Calculated properties

r²SCAN+rVV10 predicts that γ-AgMgSb has an energy above the convex hull of 20 meV/atom, a cohesion energy of 2.85 eV per atom, a N(EF) of 0.12 per eV per atom, an unrenormalised electronic heat capacity coefficient of 0.87 mJ/(mol K²), a mass per unit volume of 6.19 g cm⁻³ and a formation energy with SOC of -0.254 eV per atom.